Simulation summary

r2SCAN meta-GGA gives orthorhombic Ni5In3Ge2 (space group Cmcm) a mean atoms-in-molecules (AIM) basin volume for Ni of 12.4 Å3, a mean atoms-in-molecules (AIM) basin volume for In of 17.7 Å3 and a mean atoms-in-molecules (AIM) basin volume for Ge of 15.9 Å3.

r2SCAN meta-GGA predicts that tetragonal SrMg2Ir2B (space group P4/mmm) has a strontium electric field gradient (Vzz) of -3.19 ×10²¹ V/m², a η of the EFG at Sr of 0.00, a magnitude of the Sr quadrupole coupling constant of 23.6 MHz, a max. NQR freq. (Sr) of 3.93 MHz, a magnesium electric field gradient (Vzz) of -1.58 ×10²¹ V/m² and a η of the EFG at Mg of 0.00.

r2SCAN shifted to the HSE06 gap predicts that monoclinic Sr2(Cl2)(SeO4)2 (space group C2/m) has a long-wavelength refractive index of 1.61, a high-frequency relative permittivity of 2.58, a real part of the complex refractive index at 589 nm of 1.62, a birefringence in the long-wavelength limit of 0.109, an optical birefringence at 589 nm of 0.115 and an Abbe number of 54.

r2SCAN meta-GGA gives hexagonal Mg2PbN (space group P6_3/mmc) a formation enthalpy of -0.56 eV per atom.

r2SCAN meta-GGA predicts that orthorhombic Mn7Ir5 (space group Pmmm) has a formation enthalpy of -0.44 eV per atom.

DFT (PBEsol) gives Ba2TaSnO6 (space group P4/mmm) (+0.75% uniaxial strain along [110]) an average volume per atom of 14.4 A^3/atom.

r2SCAN+rVV10 predicts that orthorhombic Cu4Te3S (space group Pmm2) has a ρ_calc of 6.61 g/cc, a formation energy with respect to competing phases of 32 meV atom⁻¹, a cohesive energy of 3.48 eV per atom and a total DOS at the Fermi energy of 0.58 per eV per atom.

HSE06 hybrid DFT predicts that a cobalt dopant on a carbon site in 3C-silicon carbide (remark: further charges may be stable) has a zero-phonon line for electron capture in charge state +2 of 1.49 eV, a relaxation energy E_rel (electron capture, initial charge +2) of 0.38 eV, an average phonon energy ⟨ħω⟩ for electron trapping at a defect of charge +2 of 75 meV, a lower-bound Huang-Rhys factor for capture of an electron by the defect with charge +2 of 5.0 and a PL band maximum ħω_max for radiative capture of a CBM electron in charge state +2 of 1.11 eV.